TlAgTeO3 [Iba2, #45]; r²SCAN+rVV10; bulk modulus B0: 32 GPa
SnPb2Se3 [P-3m1]; SevenNet-l3i5 (machine-learned potential); min. optical phonon freq. at Γ (imag. as negative): 34.46 cm⁻¹
F-43m InAs(110) on P63/mmc WSe2(0001), fit 2; r²SCAN+rVV10; interfacial work of separation: 0.247 J/m2; shortest nearest-neighbour distance across the interface: 3.31 Å; interface dipole: 0.0655 eV
Ti2VO4 [Fdd2, #43]; r²SCAN+U; bulk modulus B0: 176 GPa
glassy silicon lanthanum oxynitride (Si0.81La0.19O1.482N0.282); DFT-r2SCAN (remark: a learned potential made the glass); formation energy per atom (ΔEf): -2.725 eV atom⁻¹
Sr8CuN2 [C2/m, #12]; r²SCAN+rVV10; minimum Sr–N interatomic distance: 2.36 Å; minimum Sr–Cu interatomic distance: 3.03 Å
Ta2GeC [R3m, #160]; DFT-r2SCAN; unscreened free-carrier plasma energy ħω_p: 4.71 eV; minimum unscreened plasma energy over polarizations: 4.41 eV; position of the lowest plasmon resonance: 21.48 eV; −ε′/ε″ (633 nm): 0.03; solar absorptance of an opaque sample: 43 %; visible light transmission (VLT) through a 10 nm film: 25 %
Hf4TiIn [C2/m, #12]; DFT-r2SCAN; saturation magnetization: 0.067 T; degree of spin polarisation at the Fermi energy: 26 %